Formula & Symmetry & Case & Theory & Remark & Result \\
\hline
ordered Hf$_{0.5}$Zr$_{0.5}$O$_2$ & Pban, orthorhombic & (1 1 1) surface & r²SCAN & - & surface ionization energy 7.17 eV \\
V$_4$SiTe$_4$ & Pbam, orthorhombic & - & HSE & - & calculated least direct gap 0.38 eV \\
SnHf$_2$S$_4$Se$_2$ & P$\bar{3}$m1, trigonal & - & DD-r2SCANH & - & calculated band gap 1.50 eV \\
CdBiS$_2$Br & C2/m, monoclinic & $\mathrm{H_{i}}$, growth conditions most conducive to defect formation & r2SCAN with HSE06 band edges & further charges may be stable & formation energy with Fermi level at valence band top (charge +1) -0.28 eV; formation energy with Fermi level at valence band top (charge 0) 1.95 eV; formation energy with Fermi level at valence band top (charge -1) 4.08 eV \\
LiMg2FeTe4 & I-42m & - & r²SCAN & - & net moment 0.00 μB/atom \\
sodium oxide (111) (antifluorite type) with a CuZn (110) overlayer & - & - & r2SCAN+rVV10 with HSE06 band edges & - & electron barrier 2.55 eV \\
ordered Na$_2$Si$_{0.5}$Ge$_{0.5}$O$_3$ & Cm, monoclinic & 1:1 superlattice & GGA-PBEsol & - & volume 13.3 Å³/atom \\
rubidium tantalate & Pm$\bar{3}$m, cubic & ion: Cu, by: interstitial, directions: 1 & a search for hops corrected in HSE06 (with a learned potential, which alone relaxed some or all structures) & - & migration barrier for interstitial Cu along the easiest path, by HSE06 1.097 eV \\
Bi5O7(NO3) & P21/c & - & r²SCAN & - & distance to the next valence band 0.00 eV \\
CoPd2O6 & P-31m & - & r2SCAN+U+rVV10 & - & electrons per atom (filled shells, Co 3d) 6.9; band centre from the valence band top (filled shells, Co 3d) -3.54 eV; electrons per atom (filled shells, Pd 4d) 7.8; band centre from the valence band top (filled shells, Pd 4d) -3.59 eV; electrons per atom (filled shells, O 2p) 4.7; band centre from the valence band top (filled shells, O 2p) -3.20 eV \\
ordered Mg$_{0.125}$Zn$_{0.875}$O & Cm, monoclinic & $\mathrm{V_{O}}$, crystallographic site 2a located at 0.28, 0, 0.67 & r2SCAN with HSE06 band edges & further charges may be stable & transition level above valence band (+2/0) 1.65 eV; transition level below conduction band (+2/0) 1.17 eV \\
ordered Ba$_{0.5}$Sr$_{0.5}$Al$_2$O$_4$ & P$\bar{3}$1m, trigonal & - & r²SCAN & - & hole mass (in the ab plane) 4.1 m_e; hole mass (along c) 10 m_e \\
Rb2Na3ReO6 & C2/m & F on O's site, site 4i at 0.3 0 0.67 & r2SCAN with HSE06 band edges & further charges may be stable & unpaired electrons (charge +1) 0.00; unpaired electrons (charge 0) 1 \\
C$_6$O$_3$N$_6$ & P2$_1$, monoclinic & - & r2SCAN+rVV10 & - & mean electron mass 3.10 m_e \\
Ba3CrO6 & Cmc21 & - & r²SCAN & - & elastic constant (C11) 55.0 GPa; elastic constant (C12) 24.7 GPa; elastic constant (C13) 25.5 GPa; elastic constant (C22) 49.9 GPa; elastic constant (C23) 25.4 GPa; elastic constant (C33) 83.5 GPa \\
silver copper tantalum sulfide Ag$_2$CuTaS$_4$ & Pmn2$_1$, orthorhombic & - & r2SCAN shifted to the HSE06 gap & - & refractive index at long wavelengths 2.77; electronic permittivity 7.67; refractive index at 589 nm 3.20; birefringence at long wavelengths 0.128; birefringence at 589 nm 0.242; onset of direct absorption at 1 per μm 2.54 eV \\
ScAlO3 perovskite & Pnma & Lu substituting for Sc, 1 in 8 & r²SCAN & - & substitution energy -0.03 eV \\
ZrTi$_2$Nb intermetallic & Pmma, orthorhombic & - & r²SCAN & - & interband ε2 (3 eV) 18; interband ε2 (5 eV) 9.7 \\
Sc$_3$ZrAl$_2$ intermetallic & P4/mmm, tetragonal & - & r²SCAN & - & net moment 0.00 μB/atom \\
neptunium antimonide Np$_2$Sb & P6$_3$/mmc, hexagonal & - & r²SCAN & - & band centre from the Fermi level (filled shells, Sb 5p) -2.45 eV \\
ordered Cu$_2$ZnSnSe$_{3.5}$S$_{0.5}$ & P1, triclinic & 1.5 GPa & r²SCAN & - & lowest optical phonon at the zone centre (negative if imaginary) 40.81 cm⁻¹ \\
ordered Hf$_{1.5}$Ti$_{1.5}$Al & Pmmm, orthorhombic & - & r²SCAN & - & elastic constant (C44) 88.5 GPa; elastic constant (C55) 99.9 GPa; elastic constant (C66) 77.8 GPa \\
Ca$_2$BaSbAs & P4mm, tetragonal & - & r2SCAN+rVV10 & - & calculated band gap 1.86 eV \\
ordered Mo$_{0.75}$W$_{0.25}$O$_3$ & Cm, monoclinic & +1.2% (001) biaxial strain & HISS & - & calculated smallest direct gap 3.277 eV \\